Simulation summary

CsPtAs3 in Cmcm, No. 63 by r²SCAN+rVV10 → crystal density 5.32 g/cm³, E_hull (compound itself excluded from the hull) 409 meV per atom, atomization energy per atom 3.42 eV/atom, DOS at the Fermi level 0.27 per eV per atom